Calculated properties

crystal, space group, functional, result
MgCd₃SeTe₃, Amm2, r2SCAN, unit cell volume 531.0 Å³; number of formula units Z 2
Cu₂SbBr, R3̄m, PBE, "unit cell volume (hexagonal axes, 12 atoms) 239.3 Å³; volume per atom 19.94 Å³"
MgZn₃Se₄, P3m1, LDA, conventional cell volume (8 atoms) 182.2 Å³
Ra₃Sc₂UO₉, P3̄m1, r2SCAN, cell volume V (15 atoms) 232.1 Å³
3R-molybdenum ditelluride, -, r2SCAN+rVV10, "volume of the unit cell (hexagonal axes, Z = 3) 232.4 Å³"
LaBiOS2, P4/nmm, r2SCAN+rVV10, conventional cell volume 227.1 Å³; number of formula units Z 2
ZrAg₄, I4/m, r2SCAN, volume of the unit cell 179.6 Å³; number of atoms in the cell 10
Sr₂Ga₂Se₅, Pna2₁, r2SCAN, volume of the unit cell 1009 Å³; number of formula units Z 4
Ac2MnIrO8, P-1, r2SCAN+U, cell volume V 176.3 Å³; number of formula units Z 1
In₃GaAs₄, R3m, r2SCAN, volume of the conventional unit cell (hexagonal axes) 649.8 Å³; number of atoms in the cell 24
silver arsenate, R3c, MACE-MPA-0 (machine-learned potential), unit cell volume (hexagonal axes) 741.5 Å³; number of atoms in the cell 48
BaBS₃, P1, r2SCAN+rVV10, cell volume 250.4 Å³; number of formula units Z 2
gallium(II) sulfide, Pnnm, PBEsol, unit cell volume (8 atoms) 160.2 Å³
ScTaNi₂Ga₂, Pmc2₁, r2SCAN, volume of the conventional unit cell (12 atoms) 177.7 Å³
In₂Al₃As₂Sb₃, R3m, LDA, conventional cell volume (hexagonal axes) 840.7 Å³; number of formula units Z 3
GaAl2As3, P3m1, PET-MAD-S 1.6 (machine-learned potential), unit cell volume 137.3 Å³; number of atoms in the cell 6; volume per atom 22.88 Å³